First-principles data

Crystal  Symmetry  System  Functional  V/N [Å^3/atom]
Sc$_{3}$Pd$_{4}$Zn$_{4}$  Immm, #71  -  DFT (r2SCAN)  17.2
MgSnF$_{6}$  R-3, #148  -  DFT (PBEsol)  14.0
ZnSnWO$_{6}$  P-31c, #163  -  DFT (r2SCAN)  11.2
W$_{7}$Mo  R-3m, #166  -  DFT (r2SCAN)  15.9
Cu2HgSnS4  C2  -  DFT (PBEsol)  20.9
NaBiS$_{2}$  R-3m, #166  -  r2SCAN+rVV10  23.5
BaIrSn  C2/m, #12  -  DFT (r2SCAN)  28.8
ZrTaCSn  P3m1  P3m1 order with 33% unlike pairs  MACE-MPA-0 (machine-learned potential)  16.9
HfNb$_{3}$V$_{2}$N$_{6}$  P3m1, #156  -  BEEF-vdW  10.3
MgVO$_{2}$  C2/m, #12  +2% [100] uniaxial strain  MACE-MPA-0+D3(BJ) (machine-learned potential)  10.4
K$_{2}$Ti$_{2}$Sn$_{2}$O$_{7}$  P-3m1, #164  -  DFT (r2SCAN)  18.2
CsRbSn$_{2}$Br$_{6}$  R32, #155  -  PET-OMAD-S (machine-learned potential)  37.2